{"compound": "BiMgVO5", "space_group": "P21/c", "system": "Cr on Mg's site", "method": "r2SCAN with HSE06 band edges", "remark": "further charges may be stable", "(3+/2+) thermodynamic transition level above the valence band edge [eV]": 0.39, "(3+/2+) thermodynamic transition level below the conduction band edge [eV]": 4.01, "(2+/1+) thermodynamic transition level above the valence band edge [eV]": 0.98, "(2+/1+) thermodynamic transition level below the conduction band edge [eV]": 3.41, "(1+/0) thermodynamic transition level above the valence band edge [eV]": 3.58}
{"compound": "PbSb2O6-type CaSb2O6", "system": "substitutional tungsten on the antimony site", "method": "r2SCAN with HSE06 band edges", "(1+/0) thermodynamic transition level above the valence band edge [eV]": 3.73}
{"compound": "C6H5Cu2N5", "space_group": "P21/c, No. 14", "system": "substitutional sulfur on the nitrogen site, crystallographic site 4e, x/a = 0.29, y/b = 0.06, z/c = 0.78", "method": "DD-RSH-CAM", "remark": "further charges may be stable", "(1+/0) thermodynamic transition level above the valence band edge [eV]": 2.22, "(1+/0) thermodynamic transition level below the conduction band edge [eV]": 2.66}
{"compound": "Ca2GeSiN4", "space_group": "I-4", "system": "Ca on Ge's site", "method": "r2SCAN with HSE06 band edges", "(1-/2-) thermodynamic transition level above the valence band edge [eV]": 2.02, "(1-/2-) thermodynamic transition level below the conduction band edge [eV]": 2.99}